Within r²SCAN, Zr6BeGe2 (P-62m) is found to have a cell volume (Z = 1) of 177.2 Å³ and a volume per atom of 19.69 Å³.
Within r²SCAN, Ba$_{2}$Zn (No. 38) is found to have a unit cell volume (Z = 2) of 280.9 Å³.
Within GGA-PBEsol, TaPt$_{3}$Ni (No. 15) is found to have a unit-cell volume (20 atoms) of 290.2 Å³.
Sr$_{2}$TiNbO$_{6}$ (No. 123) was studied in GGA-PBE, where its unit cell volume equals 128.5 Å³, its number of formula units Z equals 1 and its volume per atom equals 12.85 Å³.